First-principles data

| Formula | Space group | Method | Remark | Result |
|---|---|---|---|---|
| barium disilicide | P6/mmm | PBEsol | - | unit cell volume 72.61 Å³; number of atoms in the cell 3 |
| Ti4ZnSiC2 | P-6m2 | PBEsol | - | unit cell volume (Z = 1) 103.9 Å³ |
| Rb2BaPbBr6 | P21/c | r2SCAN+rVV10 | - | unit cell volume 778.4 Å³; number of formula units Z 2 |
| Ba2MoSnAs4 | P21/m | r²SCAN | - | unit cell volume (Z = 2) 491.4 Å³; volume per atom 30.71 Å³ |
| Ba2LaTaO6 | R-3 | vdW-DF-C09 | - | unit cell volume (hexagonal axes) 480.5 Å³; number of atoms in the cell 30 |
| Co5PdHfGe4 | Amm2 | PBEsol | - | unit cell volume (22 atoms) 286.5 Å³; volume per atom 13.02 Å³ |
| Fr2MoOI5 | I4mm | r²SCAN | not the ground state | unit cell volume 798.1 Å³; number of formula units Z 2 |
| TaIr | I41/amd | r²SCAN | - | unit cell volume 127.4 Å³; number of atoms in the cell 8 |
| VTlH | Pmmn | r²SCAN | - | unit cell volume (36 atoms) 549.4 Å³ |
| silica | P1 | BKS (force field) | - | unit cell volume 211.7 Å³; number of formula units Z 4 |
| Ti3Pt2NiSi3 | Cc | HSE06 | - | unit cell volume (Z = 4) 568.8 Å³ |
| Cs2TiBr5I | I4mm | PET-MAD-S 1.6 (machine-learned potential) | - | unit cell volume 655.2 Å³; number of atoms in the cell 18; volume per atom 36.40 Å³ |
| Ta3W2 | I4/mmm | PBEsol | - | unit cell volume 167.3 Å³; number of atoms in the cell 10 |
| Ba2PdAl2Si3S12 | I4/mcm | r²SCAN | - | unit cell volume 2138 Å³; number of atoms in the cell 80 |
| Ga3AlAsSb3 | P3m1 | HSE06 | - | unit cell volume 220.4 Å³; number of formula units Z 1 |
| β-titanium | - | r²SCAN | - | unit cell volume 34.41 Å³; number of atoms in the cell 2; volume per atom 17.20 Å³ |
| NbSn2 | I4/mcm | PBEsol | - | unit cell volume (12 atoms) 262.6 Å³ |
| InGa2AlSb4 | R3m | PBEsol | - | unit cell volume (hexagonal axes) 1450 Å³; number of formula units Z 6; volume per atom 30.20 Å³ |
| Ti3Cu4 | I4/mmm | r²SCAN | - | unit cell volume (14 atoms) 191.8 Å³ |
| BaCuSn | P63/mmc | PBE | - | unit cell volume (Z = 2) 183.8 Å³; volume per atom 30.64 Å³ |
| CsSiS3 | P-1 | PET-OMat-S (machine-learned potential) | - | unit cell volume (Z = 2) 293.2 Å³ |
| PbCdTe2 | Pmn21 | rev-vdW-DF2 | - | unit cell volume (8 atoms) 272.3 Å³; volume per atom 34.04 Å³ |
| AgCdVO4 | Cmcm | r²SCAN | - | unit cell volume (28 atoms) 377.7 Å³; volume per atom 13.49 Å³ |
| LaNi4Au | P-6m2 | r²SCAN | - | unit cell volume 93.30 Å³; number of formula units Z 1 |